Calculated properties

With r2SCAN, we obtain for Sc3MgRh4 (R-3m) a reflectivity (450 nm) of 34 %, a reflectivity (550 nm) of 49 %, a reflectivity (633 nm) of 59 % and a reflectivity (650 nm) of 60 %.
Calculations on HfTi3O8 (P-1) with r2SCAN yield a slope of the CB edge energy vs. temperature at room temperature in a fixed cell of -0.20 meV/K, a zero-point shift ΔE$_{CBM}$ excluding lattice expansion of -297 meV and a conduction band edge shift at room temperature (fixed lattice) of -331 meV.
Calculations on the (100) surface of Sr-Au-Al compound Sr$_{2}$AuAl$_{7}$ (P4mm) (top layer SrAl$_{4}$, then SrAuAl$_{3}$) with r2SCAN yield a work function of 3.68 eV.
Calculations on LiZn(SO$_{4}$)F (lithium zinc fluorosulfate) (Pnma) with r2SCAN yield a highest longitudinal-optic (LO) polar mode frequency of 1248 cm-1.
Calculations on n-type conduction in Cu$_{2}$Ga$_{2}$SSe$_{3}$ (C2) with HSE06 + SOC yield a peak thermoelectric power factor per relaxation time at room temperature of 1.4 ×10¹⁰ W/(m K² s), a peak thermoelectric power factor per relaxation time at 600 K of 3.9 ×10¹⁰ W/(m K² s) and a peak thermoelectric power factor per relaxation time at 900 K of 7.0 ×10¹⁰ W/(m K² s).
Calculations on the Sr-Ru-Ga compound Sr$_{2}$RuGa (R3m) with PET-OMAD-S (machine-learned potential) yield a lowest zone-center optical phonon frequency (negative if imaginary) of 75.05 cm-1.
Calculations on K$_{2}$AgAuS$_{2}$ (potassium silver gold sulfide) (C2/m) with r2SCAN+rVV10 yield a formation enthalpy of -0.82 eV atom⁻¹.
Calculations on In$_{2}$RhS$_{4}$ (indium rhodium sulfide) (Imma) (calculated at 300 K) with r2SCAN (remark: metallic, and in good metals electrons carry most of the heat; the lattice part leaves out scattering by electrons, so may be too high) yield a lattice thermal conductivity along the a axis within a single 100 nm grain of 2.3 W/m·K, a phonon thermal conductivity in the b direction inside one 100 nm grain of 2.4 W/m·K and a lattice thermal conductivity along the c axis within a single 100 nm grain of 1.9 W/m·K.
Calculations on Cu2ZnGeTe3Se (Cm) with r2SCAN+rVV10 yield a formation enthalpy of -0.25 eV atom⁻¹.
Calculations on F-43m BP(100) on F-43m GaN(100), fit 2 with HSE06 yield a valence band lineup (BP measured from GaN) of 2.18 eV.
With r2SCAN, we obtain for scheelite-type LuVO4 (I41/a) (at 300 K) a κ$_{L}$ along a of 6.7 W/m·K, a phonon thermal conductivity along b of 6.7 W/m·K and a κ$_{L}$ along c of 5.4 W/m·K. When LuVO4 (I41/amd) is measured, the thermal conductivity is 8 W/(m K) (single crystal, along c, undoped, approximate literature average). When LuVO4 (zircon type, I41/amd) is measured, the thermal conductivity is 9.77 W/(m K) (along c).
Calculations on the Y-Zr-Zn compound YZr$_{5}$Zn$_{6}$ (Immm) with r2SCAN yield a formation enthalpy of -0.30 eV atom⁻¹.
Calculations on the La-Cu-Bi compound La$_{2}$CuBi$_{4}$ (P$\bar{4}$m2) with r2SCAN+rVV10 yield a product of resistivity and electron mean free path along the least favourable axis of 97.6 ×10⁻¹⁶ Ω m².
With r2SCAN+U, we obtain for inverse spinel copper ferrite (Imma) an average vibrational frequency of the copper atoms of 208 cm-1, an average vibrational frequency of the iron atoms of 252 cm-1 and an average vibrational frequency of the oxygen atoms of 432 cm-1.
Calculations on CrPS$_{4}$ (chromium thiophosphate) (P$\bar{1}$) with r2SCAN+rVV10 yield a hole effective mass along [100] of 0.90 m0 and an effective hole mass parallel to b of 4.5 m0.
Calculations on the Mo-Pd compound MoPd$_{2}$ (I4/mmm) with r2SCAN yield a formation enthalpy of 0.08 eV atom⁻¹.
With HSE06 + SOC, we obtain for p-type transport in LuAlO$_{3}$ (LuAP) (I4/mcm) a peak thermoelectric power factor per relaxation time at room temperature of 38 ×10¹⁰ W/(m K² s), a peak thermoelectric power factor per relaxation time at 600 K of 70 ×10¹⁰ W/(m K² s) and a peak thermoelectric power factor per relaxation time at 900 K of 83 ×10¹⁰ W/(m K² s).
Calculations on TTCP (tetracalcium phosphate) with r2SCAN yield a dominant Raman mode frequency of 957 cm-1, a percent area of the most intense Raman band of 10, a scattering efficiency of the most intense Raman band of 14 ×10⁻⁹ per cm per sr, a summed Raman efficiency ΣS_i (all peaks) of 140 ×10⁻⁹ per cm per sr and an average electronic contribution to the dielectric constant of 2.82.
With r2SCAN, we obtain for Mg$_{2}$Ir$_{5}$BeB$_{2}$ (magnesium iridium beryllium boride) (P4/mbm) a C11 of 390 GPa, a C12 of 187 GPa, a C13 of 130 GPa, a C33 of 482 GPa, a C44 of 92.7 GPa and a C66 of 132 GPa.
Calculations on CsNd(SeO3)2 (C2/c) with r2SCAN yield a volume of 18.0 Å3/atom.
Calculations on Cs$_{2}$AgAuCl$_{6}$ (cesium silver gold chloride) (I4/mmm) (calculated at 300 K) with r2SCAN+rVV10 yield a lattice thermal conductivity along the a axis within a single 100 nm grain of 0.50 W/m·K, a phonon thermal conductivity in the b direction inside one 100 nm grain of 0.50 W/m·K and a lattice thermal conductivity along the c axis within a single 100 nm grain of 0.39 W/m·K.
With r2SCAN+rVV10, we obtain for CsLi$_{2}$Br$_{3}$ (cesium lithium bromide) (Pbcn) a m*$_{DOS}$ (electrons) of 0.37 m0, a N$_{c}$ at room temperature of 5.5e+18 per cm³, an energy separation to the next conduction band of 0.86 eV, a m$_{h}$ of 1.9 m0, a m$_{dh}$* of 5.2 m0 and an effective valence band density of states (300 K) of 3e+20 per cm³.
Calculations on CrO$_{7}$P$_{2}$ (C2) with r2SCAN+U yield a m(Cr) of 1.78 Bohr magnetons.
Calculations on monoclinic Na2Pb3US6 (C2/m) with HSE06 yield a theoretical direct gap E$_{g}$^dir of 2.58 eV.